According to r2SCAN+D3(BJ)-ATM, wurtz-kesterite Ag₂ZnSiS₄ (+3% biaxial strain in (010), no Poisson relaxation) has an elastic strain energy of 17.25 meV atom⁻¹ and a mean in-plane stress (negative in compression) of 4.157 GPa. At the DFT-LDA level, ordered Hg₀.₆Zn₀.₄Te in I4̄m2 (uniaxial [001] strain of +2.4%) shows an elastic strain energy of 1.708 meV atom⁻¹ and a uniaxial stress σ (positive in tension) of 0.777 GPa. According to MACE-MPA-0 (machine-learned potential), MnFe2MgN in P4/mmm (+2% biaxial strain in the (001) plane, other dimensions held) has an elastic strain energy of 9.358 meV atom⁻¹ and a mean in-plane stress (negative in compression) of 6.054 GPa. According to DFT-LDA, Mo3 S1 Se4 Te1 in Cm (ε_biax = -1.2% in the (100) plane) has an elastic strain energy of 2.305 meV atom⁻¹ and a mean in-plane stress (negative in compression) of -1.581 GPa. According to SevenNet-0 (machine-learned potential), BaBiSe2F in P4/nmm (+0.5% uniaxial strain along [110]) has an elastic strain energy of 0.127 meV atom⁻¹ and a uniaxial stress σ (positive in tension) of 0.292 GPa. According to PBEsol+D3, Al1 Ga2 N1 P2 in P3m1 (ε_biax = +3% in the (0001) plane) has an elastic strain energy of 18.21 meV atom⁻¹ and a mean in-plane stress (negative in compression) of 5.433 GPa. At the DFT (PBEsol) level, ordered Sc₀.₂₅Al₀.₇₅N in Pm (ε_biax = +1% in the (100) plane) shows an elastic strain energy of 2.114 meV atom⁻¹ and a mean in-plane stress (negative in compression) of 3.036 GPa. According to r2SCAN+D3(BJ), S7 Se3 Sn3 Ti2 in P3m1 (uniaxial [112̄0] strain of +1.5%) has an elastic strain energy of 1.889 meV atom⁻¹ and a uniaxial stress σ (positive in tension) of 1.775 GPa. At the r2SCAN meta-GGA level, half-Heusler TaRhSn (ε_biax = +4.5% in the (001) plane) shows an elastic strain energy of 62.48 meV atom⁻¹ and a mean in-plane stress (negative in compression) of 11.06 GPa. At the PET-OMat-S (machine-learned potential) level, In2AlSe4 in I-4 (-1.5% biaxial strain in the (001) plane) shows an elastic strain energy of 1.168 meV atom⁻¹ and a mean in-plane stress (negative in compression) of -0.417 GPa. According to CHGNet 0.3.0 (machine-learned potential), Co1 Pt2 Sc3 in P4/mmm (ε_biax = +0.75% in the (001) plane) has an elastic strain energy of 0.036 meV atom⁻¹ and a mean in-plane stress (negative in compression) of 0.106 GPa. At the DFT (PBEsol) level, Cu2HgSnTe4 in I-42m (+2.4% uniaxial strain along [001]) shows an elastic strain energy of 1.776 meV atom⁻¹ and a uniaxial stress σ (positive in tension) of 0.843 GPa.